DFT results

r²SCAN predicts that CsMgPdF5 (Imma) has a mean Bader basin volume (Cs) of 34.6 Å³, a mean Bader basin volume (Mg) of 4.5 Å³, a mean Bader basin volume (Pd) of 17.6 Å³ and a mean Bader basin volume (F) of 14.5 Å³.
PET-OMAD-S (machine-learned potential) predicts that MgBePH (P3m1) has a lowest optical phonon at the zone centre (negative if imaginary) of 165.5 cm⁻¹.
r2SCAN with HSE06 band edges predicts that interstitial Li in Rh2O3 (Pbcn) (in the growth that favours it most) has a formation energy with Fermi level in mid gap of 2.77 eV.
r2SCAN with spin–orbit coupling predicts that holes in the valence band of tetragonal Tl2TeBr6 (P4/mnc) has a Seebeck coefficient at 300 K (doping 1e+18 per cm³) of 730 μV/K, a Seebeck coefficient at 300 K (doping 1e+19 per cm³) of 532 μV/K, a Seebeck coefficient at 300 K (doping 1e+20 per cm³) of 334 μV/K and a Seebeck coefficient at 300 K (doping 1e+21 per cm³) of 136 μV/K.
r²SCAN predicts that rhombohedral intermetallic VW7 (R-3m) has an interband ε2 (3 eV) of 20 and an interband ε2 (5 eV) of 22.
r2SCAN+rVV10 gives La2Zr2O7 (110) on top of RuAl (110) (remark: this method missed its lab check) an electronic permittivity of the film along the normal of 4.48.
r²SCAN gives tetragonal intermetallic Sc4HfRu5 (P4/mmm) a unscreened plasma energy of free electrons of 6.65 eV, a least unscreened plasma energy over polarisations of 6.26 eV, a lowest plasmon of 11.52 eV, a sunlight absorbed by an opaque piece of 42 %, a daylight through a 10 nm film of 31 % and a width of hyperbolic range of 0.00 eV.
r²SCAN predicts that tetragonal intermetallic SrScPd2Al (I-4m2) has a resistivity from phonons at 300 K (in the basal plane) of 26.99 μΩ cm, a resistivity from phonons at 300 K (along c) of 32.56 μΩ cm, an electron-phonon coupling constant λ of 0.356 and an electrons' mean free path at 300 K of 6.011 nm.
PET-OMat-S (machine-learned potential) gives a neutral Hf interstitial in MgHfO3 (R-3) (40-atom cell, from the pure elements) a formation energy of 5.9 eV.
r²SCAN gives hexagonal TmCuSi (thulium copper silicide) (P63/mmc) a highest phonon frequency of 375 cm-1, a mean phonon frequency of 178 cm-1, a Debye temperature of the mean phonon frequency of 342 K, a widest phonon gap of 88 cm-1, a zero point energy of 33.1 meV/atom and an isochoric specific heat at 298 K of 0.266 J/(g K).
HSE06 gives Pb2Se3 (R-3m) (remark: doubtful: it includes the strain energy of another functional's geometry) a formation energy of -0.2 eV per atom.
r2SCANh predicts that kesterite SnZnCu2S4 (with r2SCAN cell and atomic positions) has a computed band gap of 1.1 eV.